Crystal  Space group  Case  Method  Remark  Result  lab value
Rh8 Ru1  -  slab model of the (100) surface, about 8 Å thick ({110} on the underlying cubic axes), with Co for the outermost Rh  DFT-r2SCAN  -  spin polarisation near the Fermi level -16.17 %; largest spin moment on one atom 2.204 μB  -
LaAuSn  P63mc  -  DFT-r2SCAN  -  shear modulus 36 GPa; Young's modulus 93 GPa  -
SrNi4P2  R-3m  -  DFT-r2SCAN  -  resistivity times mean free path along worst axis 180 ×10⁻¹⁶ Ω m²  -
Br4 Cs2 F2 Ti1  C2/m  -  DFT-HSE06  -  onset of strong absorption (10 per μm) 3.115 eV; reflectance at 589 nm 9.175 %; refractive index at 589 nm 1.869; extinction coefficient at 589 nm 0.000; refractive index at 193 nm 1.434; extinction coefficient at 193 nm 0.199  -
Cu1 O2 Rb3  P21/c  p-type conduction  HSE06+SOC  The holes are so heavy that they may hop rather than move in bands, which the calculation assumes  Seebeck coefficient at 600 K (doping 1e+18 per cm³) 832 μV/K; Seebeck coefficient at 600 K (doping 1e+19 per cm³) 633 μV/K; Seebeck coefficient at 600 K (doping 1e+20 per cm³) 435 μV/K; Seebeck coefficient at 600 K (doping 1e+21 per cm³) 237 μV/K  -
B1 Ni1 Se3  C2/m  at 600 K  r2SCAN+rVV10  -  lattice thermal conductivity 16 W/(m K); isotopically pure lattice thermal conductivity 17 W/(m K); lattice thermal conductivity in 100 nm grains 8.1 W/(m K); lattice thermal diffusivity 7.4 mm²/s; isochoric heat capacity 2.19 MJ/(m³ K); heat capacity weighted anharmonic linewidth percent of frequency 2.0  -
Cu1 In1 Pd1 Pt1  F-43m  -  DFT-r2SCAN  -  states at the Fermi level per eV per atom of its element (Pd 4d) 0.31; states at the Fermi level per eV per atom of its element (Pt 5d) 0.34; states at the Fermi level per eV per atom of its element (Cu 3d) 0.12; states at the Fermi level per eV per atom of its element (In 5s) 0.064; states at the Fermi level per eV per atom of its element (In 5p) 0.42  -
Mg1 O8 Rb1 S2  P-3  -  DFT-r2SCAN  -  nearest neighbours (S–O) 1.47 Å; nearest neighbours (Mg–O) 2.04 Å; nearest neighbours (Rb–O) 3.05 Å  -
AlB2-type TiB2  P6/mmm  -  DFT-PBEsol  -  reflectance at 589 nm 56.48 %; extinction coefficient at 589 nm 3.445; refractive index at 193 nm 1.841; extinction coefficient at 193 nm 1.960  -
Sr2LaSbO6  Fm-3m  -  DFT-r2SCAN  -  volume 16 Å³ per atom  -
Nb1 O6 Rb1 Te1  Imma  -  r2SCAN shifted to the HSE06 gap  -  refractive index at 589 nm (along a) 1.93; refractive index at 589 nm (along b) 2.07; refractive index at 589 nm (along c) 1.98  -
P1 Sn1 Sr1  P4/nmm  -  HSE06+SOC  -  undoped Seebeck coefficient (a, 300 K) -2 μV/K; undoped Seebeck coefficient (a, 900 K) -9 μV/K; undoped Seebeck coefficient (c, 300 K) 5 μV/K; undoped Seebeck coefficient (c, 600 K) 9 μV/K; undoped Seebeck coefficient (c, 900 K) 16 μV/K  -
Ge1 Hf1 Mn1  Pnma  -  DFT-r2SCAN  -  gain of a spin spiral over the lowest collinear order 0.0 meV per magnetic atom; twist of the spin spiral 0 ° per nm; angle from collinear of the spiral's nearest spins that turn 0.00 °  -
Co1 Mn2 O6  C2/m  -  r2SCAN+U+rVV10  -  bulk over shear modulus 1.60; longitudinal sound speed 5.53 km/s; transverse sound speed 3.23 km/s; mean sound speed 3.58 km/s; Debye temperature 490 K; minimum lattice thermal conductivity 1.4 W/(m K)  -
PtScF6  P-1  -  DFT-r2SCAN  -  bulk modulus 24 GPa  -
Al1 In1 N2  Pna21  -  DFT-HSE06  -  calculated least direct gap 2.82 eV; calculated band gap with spin-orbit coupling 2.81 eV; density 5.58 g/cm³; energy above competing phases 53 meV/atom  Al0.5In0.5N (alloy, wurtzite, P63mc): optical gap 2.56 eV (film, sputtered on sapphire, degenerate n-type 10^20-10^21 cm-3, Burstein-Moss shifted)